- Y2Mn2O7 [Fd-3m]: SCAN net magnetic moment 6.00 μB/formula unit
- MnPt2Pd6 [C2/m]: DFT-PBEsol (remark: not the ground state) total spin moment per formula unit 4.70 μB
- Sr4PtO6 [R-3c]: DFT-r2SCAN magnetic moment per formula unit 0.00 μB
- Sc3ZrC2NH2 [R3m]: DFT-r2SCAN magnetic moment per formula unit 0.00 μB
- Gd2PdSb4 [P-4m2]: DFT-r2SCAN total spin moment 0.00 μB/formula unit
- Mg2AlNbO6 [R3]: DFT-PBE magnetic moment per formula unit 0.00 μB
- AgMnBr3 [C2/m]: DFT-r2SCAN (remark: other calculations of this phase find no net moment) magnetic moment 5.0 μB per formula unit
- Pa2SbAs [R-3m]: r²SCAN+rVV10 magnetic moment per formula unit 0.00 μB
- FeSc3O6 [Amm2]: DFT-r2SCAN magnetic moment per formula unit 0.00 μB
- In2Te3 [P6_122]: r²SCANh magnetic moment 0.00 μB per formula unit
- MnNi2P [Fm-3m]: DFT (LDA) (remark: another spin order may be lower) magnetic moment per formula unit 3.87 μB
- K2SiS3 [C2/m]: r²SCAN+rVV10 magnetic moment per formula unit 0.00 μB
- TaMnPtAl [F-43m]: RPBE (remark: another spin order may be lower) total spin moment 0.82 μB per formula unit
- CoCu [P-3m1]: LDA (VWN) (remark: other calculations of this phase find no net moment) total spin moment per formula unit 1.54 μB
- Fe2RhCo [Cmmm]: DFT-r2SCAN (remark: another spin order may be lower) total spin moment 9.05 μB/formula unit
- Ba2MnTeO6 [Fm-3m]: DFT-PBEsol (remark: not the ground state) total moment μ_tot 4.99 μB per formula unit